r2SCAN+rVV10 gives non-crystalline germanium-selenium (19 at.% Ge and 81 at.% Se) (remark: a learned potential made the glass) a harmonic heat capacity (100 K) of 0.220 J/(g K), a harmonic heat capacity (150 K) of 0.263 J/(g K), a harmonic heat capacity (200 K) of 0.285 J/(g K), a harmonic heat capacity (250 K) of 0.296 J/(g K), a harmonic heat capacity (300 K) of 0.303 J/(g K) and a harmonic heat capacity (400 K) of 0.311 J/(g K).
r2SCAN+rVV10 predicts that amorphous Zn50Si30W20 oxide (remark: a learned potential made the glass) has a harmonic heat capacity (100 K) of 0.208 J/(g K), a harmonic heat capacity (150 K) of 0.294 J/(g K), a harmonic heat capacity (200 K) of 0.361 J/(g K), a harmonic heat capacity (250 K) of 0.412 J/(g K), a harmonic heat capacity (300 K) of 0.453 J/(g K) and a harmonic heat capacity (400 K) of 0.511 J/(g K).
r2SCAN gives amorphous W52Zr48 (remark: a learned potential made the glass) a harmonic heat capacity (500 K) of 0.176 J/(g K) and a harmonic heat capacity (600 K) of 0.177 J/(g K).
r2SCAN+rVV10 predicts that non-crystalline Si-Al-Te-O (cation ratio Si:Al:Te = 27:21:52) (remark: a learned potential made the glass) has a harmonic heat capacity (100 K) of 0.201 J/(g K), a harmonic heat capacity (150 K) of 0.290 J/(g K), a harmonic heat capacity (200 K) of 0.361 J/(g K), a harmonic heat capacity (250 K) of 0.417 J/(g K), a harmonic heat capacity (300 K) of 0.461 J/(g K) and a harmonic heat capacity (400 K) of 0.523 J/(g K).